DFT results

trigonal Sr$_2$Pd$_9$Sn$_4$ intermetallic (P$\bar{3}$m1, No. 164)
functional: r2SCAN meta-GGA
Bader volume averaged over Sr sites: 19.3 Å3
Bader volume averaged over Pd sites: 20.7 Å3
Bader volume averaged over Sn sites: 20.5 Å3

tetragonal Yb$_2$Cs$_2$SbP (P4mm, No. 99)
functional: r²SCAN+rVV10
E$_f$: -0.96 eV per atom

Mg$_2$La/Cd$_2$SeTe (001)
functional: r²SCAN with HSE06 band edges
remark: this method failed its lab check
n-type barrier height: -0.14 eV
p-type barrier height: 1.23 eV

tetragonal Hf$_2$Sn intermetallic (I4/mcm, No. 140), (101) facet, film thickness 12.9 Å
functional: r2SCAN meta-GGA
surface energy γ: 1.59 J/m²

tetragonal Co$_4$Ir intermetallic (I4/m, No. 87)
functional: r2SCAN meta-GGA
real part of the dielectric constant at a wavelength of 633 nm: -6.1
dielectric loss factor ε″ at 633 nm wavelength: 26

mückeite (NiCuBiS$_3$)
functional: r2SCAN meta-GGA
Cu NQCC (absolute value): 11.3 MHz
highest pure quadrupole resonance frequency of copper: 5.68 MHz
V$_{zz}$(Ni): -7.60 ×10²¹ V/m²
Ni quadrupolar asymmetry parameter η$_Q$: 0.34
Ni NQCC (absolute value): 29.8 MHz
highest pure quadrupole resonance frequency of nickel: 15.2 MHz

Si$_{23.2}$Zr$_{9.5}$Sr$_{6.6}$Mg$_{2.1}$O$_{26.9}$N$_{31.6}$ glass
functional: r²SCAN+rVV10
remark: a learned potential made the glass
volumetric mass density: 3.82 g/cm3

tetragonal NbCu$_2$LaBa$_2$O$_8$ (I4/mcm, No. 140)
functional: r2SCAN meta-GGA
Nb–O nearest-neighbor distance: 1.96 Å
Cu–O nearest-neighbor distance: 1.99 Å
La–O nearest-neighbor distance: 2.52 Å
Ba–O nearest-neighbor distance: 2.83 Å

monoclinic potassium palladium copper chloride K$_2$PdCu$_2$Cl$_8$ (C2/m, No. 12)
functional: GGA-PBEsol
crystal density: 3.179 g/cm3
average nearest-neighbour interatomic distance: 2.346 Å
a-axis length: 10.73 Å
length of lattice vector b: 7.036 Å
cell parameter along the c axis: 8.515 Å
lattice angle β of the conventional cell: 104.6 °

tetragonal Nb$_2$VRh intermetallic (P4/mmm, No. 123)
functional: HSE06 hybrid DFT
frequency of the lowest Γ-point optical mode (negative values denote imaginary frequencies): 78.81 1/cm

monoclinic GeS (germanium monosulfide) (P2$_1$/m, No. 11), 600 K
functional: r²SCAN+rVV10
frequency ω at which the normalized cumulative κ$_L$ of 100 nm grains reaches 50%: 59 1/cm
frequency ω at which the normalized cumulative κ$_L$ of 100 nm grains reaches 90%: 163 1/cm

cubic tungsten iron boride WFe$_{22}$B$_6$ (F$\bar{4}$3m, No. 216)
functional: r2SCAN meta-GGA
magnetization M: 1.80 Bohr magnetons per atom

monoclinic strontium bismuth oxide SrBi$_2$O$_4$ (C2/m, No. 12)
functional: r²SCAN+rVV10 and r²SCAN
Frohlich constant for electrons: 1.75
stabilisation energy of the electron polaron: 93 meV
electron-polaron mass m$_{pol}$: 0.70 m₀
mean LO phonon frequency ω$_{LO}$: 53 meV

CoPd5 (P-62m), +0.75% biaxial strain in the (10-10) plane
functional: PET-OMat-S (machine-learned potential)
frequency of the lowest Γ-point optical mode (negative values denote imaginary frequencies): 88.63 1/cm

tetragonal Cu$_2$O (cuprous oxide) (I4$_1$/amd, No. 141)
functional: r2SCAN meta-GGA
convex hull distance ΔE$_{hull}$: 126 meV/atom
E$_{coh}$ per atom: 3.93 eV per atom
crystal density: 6.83 g/cm3
measured: Cu2O (Pn-3m): cohesive energy = 1094.4 kJ/mol (standard enthalpy of atomisation at 298 K); Cu2O (cuprite, Pn-3m): density = 6.1 g/cm³ (specific gravity)

orthorhombic BaIrCuAl$_5$ intermetallic (Imm2, No. 44)
functional: r2SCAN meta-GGA
electron–phonon mass-enhancement parameter λ: 0.31
relative contribution of the three lowest phonon branches to λ: 20 %
superconducting T$_c$: 0.00 K
anisotropic superconducting transition temperature: 0.00 K
renormalized Sommerfeld coefficient γ$_0$(1 + λ$_{ep}$): 6.2 mJ/(K² mol of formula units)
density of states at the Fermi level for both spins: 0.25 per eV per atom

Si$_2$N$_2$O (010) (Cmc2$_1$) on top of B (10$\bar{1}$1) (R$\bar{3}$m)
functional: r²SCAN+rVV10
work of interfacial separation: 4.29 J/m²
shortest nearest-neighbor distance across the interface: 1.46 Å
interfacial dipole shift: -0.960 eV

Li3Sc3TiS8 (R-3m)
functional: r2SCAN meta-GGA
m$_e$* (∥ ab): 1.0 m₀
c-axis electron effective mass: 2.6 m₀

orthorhombic Nb (niobium) (Fddd, No. 70), at p = 3 GPa
functional: GGA-PBEsol
a-axis length: 2.719 Å
length of lattice vector b: 5.312 Å
cell parameter along the c axis: 9.721 Å
crystal density: 8.791 g/cm3
average nearest-neighbour interatomic distance: 2.719 Å
distance from niobium to the closest atom in its first coordination shell: 2.719 Å
measured: Nb (Im-3m) at ambient pressure: density = 8.6 g/cm³ (wire)

rhombohedral AgF$_2$H (R$\bar{3}$m, No. 166), under biaxial strain of +2% in the (0001) plane
functional: PET-OMat-S+D3(BJ) (machine-learned potential)
atomic volume: 14.6 Å3/atom

SrIn (R-3m), started as CuPt type
functional: r²SCAN+D3(BJ)-ATM
near-Fermi-level density of states (DOS, window half-width ≈ 0.2 eV): 0.840 states/eV per atom
Fermi velocity averaged over the Fermi surface: 5.365 10⁵ m/s
structural energy difference relative to the R$\bar{3}$m form: 155.5 meV/atom

monoclinic Cs$_2$GeS$_4$ (C2/m, No. 12)
functional: r²SCAN+rVV10
effective hole mass parallel to b: 0.47 m₀
a-axis hole effective mass: 2.9 m₀
m$_h$* (⊥ ab plane): 41 m₀

triclinic BeMg$_2$Si$_3$N$_6$ (P1, No. 1)
functional: r2SCAN meta-GGA
atomic volume: 9.8 Å3/atom

monoclinic sodium lead osmium oxide NaPb$_2$OsO$_6$ (P2$_1$/c, No. 14)
functional: r2SCAN meta-GGA
V$_{zz}$(Na): 0.48 ×10²¹ V/m²
Na quadrupolar asymmetry parameter η$_Q$: 0.96
Na NQCC (absolute value): 1.20 MHz
highest pure quadrupole resonance frequency of sodium: 0.684 MHz
V$_{zz}$(Pb): -10.5 ×10²¹ V/m²
Pb quadrupolar asymmetry parameter η$_Q$: 0.61

trigonal cerium protactinium oxide Ce$_2$PaO$_6$ (P$\bar{3}$m1, No. 164)
functional: r2SCAN meta-GGA
volume-normalised absorption cross-section of a small spherical particle in water over 400–700 nm: 0.43 μm²/μm³
volume-normalised absorption cross-section of a small spherical particle in water over 700–1350 nm: 0.62 μm²/μm³

Cs2HfBrCl5 (I4mm)
functional: r²SCAN+rVV10
m$_h$* (ab plane): 2.6 m₀
m$_h$* along c: 1.2 m₀

cubic Bi$_4$Si$_3$O$_{12}$ (bismuth orthosilicate) (I$\bar{4}$3d, No. 220)
functional: vdW-DF3-opt2
elastic stiffness coefficient c$_{33}$: 145 GPa
elastic stiffness coefficient c$_{44}$: 50.0 GPa
elastic stiffness coefficient c$_{66}$: 50.0 GPa

monoclinic Cu$_2$AgAu intermetallic (Cm, No. 8)
functional: r2SCAN meta-GGA
CIELAB lightness: 85
CIELAB red-green coordinate a*: 3
CIELAB yellow-blue coordinate b*: 10
colour coordinate C* (CIELAB): 10

Sr4Sb2O (I4mm), (110) surface
functional: the study of adsorption in HSE06+D4 (starting from r²SCAN+rVV10's structures)
remark: at this coverage
hydrogen adsorption energy E$_{ads}$ at the HSE06-D4 level: 0.42 eV

zircon-type ZrSiO$_4$ (I4$_1$/amd, No. 141), Sb$_{\mathrm{i}}$ migration, 3+ charge state
functional: r2SCAN meta-GGA
barrier to migration in the [0 0 1] direction: 1.70 eV
3D migration energy E$_m$ (upper bound): 2.40 eV

ZnGa2SiAs4 (I-42m), electrons
functional: HSE06 + spin-orbit coupling
largest ratio of power factor to scattering time at room temperature: 17 ×10¹⁰ W/(m K² s)
largest ratio of power factor to scattering time at 600 K: 59 ×10¹⁰ W/(m K² s)
largest ratio of power factor to scattering time at 900 K: 110 ×10¹⁰ W/(m K² s)

GaTe (I4/mmm)
functional: r²SCAN+rVV10
magnetization M: 0.00 Bohr magnetons per atom